DFT results

## Mg2SSe (P-4m2, no. 115)
DFT-r2SCAN results
cell volume: 99.23 Å³
number of formula units Z: 1

## TiRu2P2 (I4/mmm, no. 139)
DFT (LDA) results
cell volume (Z = 2): 136.8 Å³

## YCuO2 (P4/mmm, no. 123)
DFT-r2SCAN results
cell volume (4 atoms): 47.12 Å³

## La3CoSb (Pm-3m)
DFT-HSE06 results
cell volume: 145.9 Å³
number of formula units Z: 1
volume per atom: 29.17 Å³

## YNiAl (P-62m, no. 189)
DFT-HSE06 results
cell volume: 163.0 Å³
number of formula units Z: 3

## MgH4O2BrCl (Cm, no. 8)
DFT-PBEsol results
cell volume: 262.4 Å³
number of atoms in the cell: 18
volume per atom: 14.58 Å³

## ScCoC2 (Amm2, no. 38)
DFT-r2SCAN results
cell volume: 83.37 Å³
number of atoms in the cell: 8

## Sc2Cr2Co15 (R-3m, no. 166)
DFT-r2SCAN results
cell volume (hexagonal axes): 703.4 Å³
number of atoms in the cell: 57

## Zr3CoAu5Al3 (Imm2)
N12 results
cell volume: 410.8 Å³
number of atoms in the cell: 24

## Ni3AuIn4 (Im-3m, no. 229)
DFT (LDA) results
cell volume (16 atoms): 250.9 Å³

## YNbN2 (P63/mmc, no. 194)
DFT-PBEsol results
cell volume: 95.16 Å³
number of atoms in the cell: 8

## Cu4CdSn (P-6m2, no. 187)
DFT-r2SCAN results
cell volume (6 atoms): 88.86 Å³

## K2Li2ZrTe4 (C222, no. 21)
optB88-vdW results
cell volume (Z = 2): 607.4 Å³

## B2 NiTi (Pm-3m, no. 221)
DFT-PBEsol results
cell volume (Z = 1): 26.14 Å³

## B1 silver(I) bromide
DFT-HSE06 results
cell volume (8 atoms): 198.1 Å³

## MnPd3Al (Cmcm, no. 63)
DFT-r2SCAN results
cell volume (20 atoms): 291.8 Å³

## RaSe2S (P-421m, no. 113)
r2SCAN+rVV10 results
cell volume: 233.9 Å³
number of atoms in the cell: 8

## Ti4Cr2CN (P-3m1, no. 164)
SevenNet-0 (machine-learned potential) results
cell volume: 99.91 Å³
number of atoms in the cell: 8

## MoRe3 (P63/mmc)
DFT-PBE results
cell volume (8 atoms): 121.7 Å³
volume per atom: 15.21 Å³

## ordered HgI0.5Br0.5 (I4mm, no. 107)
r2SCAN+rVV10 results
cell volume: 261.0 Å³
number of atoms in the cell: 8

## IrMo7 (Fm-3m, no. 225)
SevenNet-0 (machine-learned potential) results
cell volume (Z = 4): 505.6 Å³
volume per atom: 15.80 Å³

## Na2Sn(BO3)2 (R-3)
DFT-r2SCAN results
cell volume (hexagonal axes): 354.8 Å³
number of formula units Z: 3
volume per atom: 10.75 Å³

## KCaSb (P4/nmm, no. 129)
DFT-r2SCAN results
cell volume: 234.5 Å³
number of formula units Z: 2
volume per atom: 39.09 Å³

## Cs4OBr2 (I4/mmm, no. 139)
DFT-r2SCAN results
cell volume (14 atoms): 604.9 Å³

## Y3Cu2 (Cmmm, no. 65)
DFT-r2SCAN results
cell volume: 241.8 Å³
number of formula units Z: 2

## Sc4In3N7 (R3m)
PET-OMAD-S (machine-learned potential) results
cell volume (hexagonal axes): 493.3 Å³
number of atoms in the cell: 42
volume per atom: 11.74 Å³

## Sc5GeS5 (C2/m, no. 12)
DFT-r2SCAN results
cell volume (22 atoms): 436.8 Å³

## CdZnSe2 (P-4m2, no. 115)
r2SCAN+rVV10 results
cell volume: 101.0 Å³
number of formula units Z: 1

## Hf2AlSi2 (Immm)
MS-PBEl results
cell volume: 166.3 Å³
number of formula units Z: 2

## Pb2SnTi3O9 (P4/mmm, no. 123)
SevenNet-l3i5 (machine-learned potential) results
cell volume (Z = 1): 187.2 Å³

## YZr2Rh (P4mm)
SCAN results
cell volume: 88.94 Å³
number of formula units Z: 1

## rock-salt yttrium antimonide (Fm-3m, no. 225)
DFT-r2SCAN results
cell volume (Z = 4): 239.4 Å³
volume per atom: 29.92 Å³